Simulation summary

r2SCAN run on NbSn (Cmcm), recoil-free γ-ray resonance absorption by tin-119 finished: average isomer shift relative to CaSnO3 or SnO2 = 1.83 mm/s
r2SCAN+rVV10 and r2SCAN run on BaCu2SiSe3S (P1) finished: frequency of the strongest IR mode = 393 cm-1, maximum IR mode intensity = 402 km/mol, summed IR intensity ΣI_IR = 1729 km/mol, highest polar LO phonon frequency = 518 cm-1
r2SCAN run on thallous molybdate (Tl2MoO4) (C2) finished: elastic constant C44 = 10.9 GPa, elastic constant C55 = 10.5 GPa, elastic constant C66 = 8.7 GPa, elastic constant C15 = -1.3 GPa, elastic constant C25 = -1.0 GPa, elastic constant C35 = -3.4 GPa
r2SCAN run on NiCu5 (Cmmm) finished: shear modulus μ = 62.8 GPa, Young's modulus of elasticity = 168 GPa, Poisson ratio = 0.34, density = 9.28 g/cc, bulk modulus −V(∂P/∂V) = 174 GPa, universal anisotropy index A^U = 1.8
r2SCAN run on CsNa2SbO4 (I-42m) finished: distance to the convex hull = 75 meV atom⁻¹, E_coh = 3.81 eV/atom, density = 4.17 g/cc, formation enthalpy with spin-orbit coupling = -1.711 eV/atom
r2SCAN run on Mo6PtGe (Pm-3) finished: elastic constant C11 = 510 GPa, elastic constant C12 = 149 GPa, elastic constant C44 = 90.4 GPa
optB86b-vdW run on MgTiRh4Zn2 (I-4m2) (remark: doubtful: it includes the strain energy of another functional's geometry) finished: formation energy = -0.6 eV/atom
r2SCAN+U shifted to the HSE06 gap run on KNaUBr6 (P-31c) finished: direct optical absorption onset E_onset at 1 μm⁻¹ = 4.00 eV, computed absorption onset energy minus bandgap = 0.84 eV, direct optical absorption onset E_onset at 10 μm⁻¹ = 4.13 eV, direct absorption coefficient at 589 nm = 0.00 per μm, ideal solar cell efficiency for a 0.5 μm thick absorber with direct absorption only = 0.4 %